Calculated properties

## ZrGe (space group C2/c)
r2SCAN results
volume of the unit cell: 150.1 Å³
number of formula units Z: 4
volume per atom: 18.76 Å³

## CaCoIn$_{2}$ (space group Cmcm)
r2SCAN results
conventional cell volume: 341.5 Å³
number of atoms in the cell: 16

## Zr3TaC2 (space group Pm)
r2SCAN results
unit-cell volume (Z = 1): 97.81 Å³

## Sc$_{10}$Sb$_{3}$P$_{5}$Te$_{2}$ (space group Amm2)
PBEsol results
unit cell volume: 855.8 Å³
number of formula units Z: 2
volume per atom: 21.40 Å³

## TcBe$_{2}$ (space group Fd-3m)
r2SCAN results
unit cell volume: 231.6 Å³
number of formula units Z: 8
volume per atom: 9.650 Å³

## Mo$_{4}$IrRhCu$_{2}$ (space group P4/mmm)
PET-MAD-S 1.6 (machine-learned potential) results
volume of the unit cell (8 atoms): 112.6 Å³

## In5N2As2Sb (space group R3m)
PET-OMAD-S (machine-learned potential) results
unit cell volume (hexagonal axes): 711.6 Å³
number of atoms in the cell: 30

## AuBiS2 (space group R-3m)
r2SCAN+D4 results
unit cell volume (hexagonal axes): 337.8 Å³
number of formula units Z: 3

## Al$_{3}$Ga$_{3}$As$_{4}$Sb$_{2}$ (space group Cm)
PET-OMat-S (machine-learned potential) results
conventional cell volume: 616.6 Å³
number of formula units Z: 2

## Hg3SSeTe (space group P3m1)
rSCAN results
cell volume V: 182.5 Å³
number of formula units Z: 1

## Hf$_{2}$PdH$_{2}$ (space group I4/mmm)
PET-MAD-S 1.6 (machine-learned potential) results
cell volume V: 124.3 Å³
number of atoms in the cell: 10

## PbLuInS$_{4}$ (space group Pnma)
r2SCAN results
unit-cell volume: 645.1 Å³
number of atoms in the cell: 28

## B₂CuMn₂Rh₅ (space group P4/mbm, no. 127)
r2SCAN results
conventional cell volume (20 atoms): 246.2 Å³
volume per atom: 12.31 Å³

## Mn$_{6}$BSiGe (space group P-6)
r2SCAN results
unit cell volume: 111.5 Å³
number of formula units Z: 1

## NaMnSbO$_{3}$ (space group P-1)
r2SCAN+U results
unit cell volume (12 atoms): 183.2 Å³

## Zn$_{3}$TeS$_{2}$ (space group Cmc2$_{1}$)
r2SCAN+rVV10 results
volume of the conventional unit cell (Z = 4): 527.0 Å³
volume per atom: 21.96 Å³

## BaSrYFeO$_{6}$ (space group F-43m)
r2SCAN results
cell volume V: 535.3 Å³
number of formula units Z: 4
volume per atom: 13.38 Å³

## Ba$_{5}$AgZn$_{4}$ (space group P4/mmm)
PBEsol results
cell volume (Z = 1): 317.6 Å³

## CaPdP (space group I41md)
r2SCAN results
unit cell volume (Z = 4): 236.0 Å³
volume per atom: 19.67 Å³

## MgGd$_{3}$O (space group R-3m)
PBEsol results
unit-cell volume (hexagonal axes, Z = 3): 335.2 Å³

## PdNi3Si4 (space group Pm)
PBEsol results
conventional cell volume: 100.2 Å³
number of atoms in the cell: 8

## In$_{2}$AsSb (space group R-3m)
MACE-MPA-0 (machine-learned potential) results
conventional cell volume (hexagonal axes, 12 atoms): 312.6 Å³

## CaWS$_{4}$ (space group P2/c)
r2SCAN results
cell volume V: 266.4 Å³
number of formula units Z: 2

## Ca3AlN3 (space group C2/m)
r2SCAN results
cell volume (Z = 4): 404.6 Å³
volume per atom: 14.45 Å³